DFT results

- Pu2C3-type yttrium sesquicarbide (110)/orthorhombic gold(III) oxide (110) interface: r2SCAN+rVV10 shortest distance across 2.09 Å, interface dipole -2.90 eV
- fcc platinum(111)/monoclinic magnesium tungstate (010) interface: r2SCAN+rVV10 shortest distance across 2.28 Å, interface dipole 1.28 eV
- monoclinic Nb₂Se₃(10-1)/tetragonal InGaAs₂(100) [zincblende (110)] interface: r2SCAN+rVV10 shortest distance across 3.00 Å, interface dipole 0.14 eV
- pyrite-type palladium diarsenide (110)/rock-salt sodium hydride (100) interface: r2SCAN+rVV10 shortest distance across 1.68 Å, interface dipole 1.69 eV
- silica(100) (P4₁2₁2)/rhombohedral potassium lutetium sulfide (10-14) interface: r2SCAN+rVV10 shortest distance across 2.06 Å